Computed values

When Pd6Sr2BP [#166] is calculated with r2SCAN, the shear modulus G is 30.0 GPa, the Young's modulus E is 82.7 GPa, the negative ratio of transverse to axial strain is 0.38, the mass density is 7.91 g/cm3, the B is 111 GPa and the elastic anisotropy (universal index) is 1.0.
We ran r2SCAN on AuNb4C2Sb [#187] and found that its shear modulus G is 86.6 GPa, its Young's modulus E is 225 GPa, its negative ratio of transverse to axial strain is 0.30, its mass density is 9.59 g/cm3, its B is 185 GPa and its elastic anisotropy (universal index) is 0.30.
When InIrY4 [#216] is calculated with r2SCAN, the shear modulus G is 31.8 GPa, the Young's modulus E is 82.4 GPa, the negative ratio of transverse to axial strain is 0.30, the mass density is 6.87 g/cm3, the B is 67.9 GPa and the elastic anisotropy (universal index) is 0.03.
We ran r2SCAN on Ga2Ba6O [#14] and found that its shear modulus G is 10.3 GPa, its Young's modulus E is 26.1 GPa, its negative ratio of transverse to axial strain is 0.26, its mass density is 4.68 g/cm3, its B is 18.1 GPa and its elastic anisotropy (universal index) is 0.32.
When C20H28Ag2N4O10S2 [#2] is calculated with r²SCAN+rVV10, the shear modulus G is 6.0 GPa, the Young's modulus E is 16.1 GPa, the negative ratio of transverse to axial strain is 0.34, the mass density is 2.02 g/cm3, the B is 15.1 GPa and the elastic anisotropy (universal index) is 2.1.
When BaYPd2Ga2 [P-3m1] is calculated with r2SCAN, the shear modulus G is 14.4 GPa, the Young's modulus E is 40.1 GPa, the negative ratio of transverse to axial strain is 0.40, the mass density is 6.81 g/cm3, the B is 63.0 GPa and the elastic anisotropy (universal index) is 0.52.
When Ir2Fe3 [#12] is calculated with r2SCAN, the shear modulus G is 106 GPa and the Young's modulus E is 274 GPa.
We ran r²SCAN+U on NiAg2F5 [#55] and found that its shear modulus G is 22.2 GPa, its Young's modulus E is 60.5 GPa, its negative ratio of transverse to axial strain is 0.37, its mass density is 6.35 g/cm3, its B is 68.4 GPa and its elastic anisotropy (universal index) is 1.0.
We ran r²SCAN+rVV10 on strontium hexafluorophosphate [#115] and found that its shear modulus G is 6.2 GPa, its Young's modulus E is 16.6 GPa, its negative ratio of transverse to axial strain is 0.34, its mass density is 3.07 g/cm3, its B is 17.6 GPa and its elastic anisotropy (universal index) is 2.0.
When Mg4Sc5 [#139] is calculated with PBEsol, the shear modulus G is 26 GPa and the Young's modulus E is 65 GPa.
When AuAgSe4 [#11] is calculated with r²SCAN+rVV10, the shear modulus G is 18.3 GPa, the Young's modulus E is 47.5 GPa, the negative ratio of transverse to axial strain is 0.29, the mass density is 7.37 g/cm3, the B is 34.3 GPa and the elastic anisotropy (universal index) is 2.5.
We ran r²SCAN+U+rVV10 on W2NCl8 [P-1] and found that its shear modulus G is 9.1 GPa, its Young's modulus E is 22.7 GPa, its negative ratio of transverse to axial strain is 0.24, its mass density is 4.12 g/cm3, its B is 12.3 GPa and its elastic anisotropy (universal index) is 2.8.
We ran r2SCAN on LuAlO3 [Pnma] and found that its shear modulus G is 128 GPa, its Young's modulus E is 323 GPa, its negative ratio of transverse to axial strain is 0.26, its mass density is 8.37 g/cm3, its B is 221 GPa and its elastic anisotropy (universal index) is 0.19. In experiments on LuAlO3 (Pnma), the density is 8.3 g/cm³ (perovskite, single crystal, Ce-activated).
When La3Ni2Rh2As4 [P-3m1] is calculated with r2SCAN, the shear modulus G is 45.4 GPa, the Young's modulus E is 120 GPa, the negative ratio of transverse to axial strain is 0.32, the mass density is 7.68 g/cm3, the B is 110 GPa and the elastic anisotropy (universal index) is 0.34.
When Al2AgMgY4 [#166] is calculated with r2SCAN, the shear modulus G is 37.9 GPa, the Young's modulus E is 94.7 GPa, the negative ratio of transverse to axial strain is 0.25, the mass density is 4.58 g/cm3, the B is 63.2 GPa and the elastic anisotropy (universal index) is 0.85.
We ran r2SCAN on A15 IrV3 and found that its shear modulus G is 134 GPa, its Young's modulus E is 343 GPa, its negative ratio of transverse to axial strain is 0.28, its mass density is 10.7 g/cm3, its B is 257 GPa and its elastic anisotropy (universal index) is 0.22.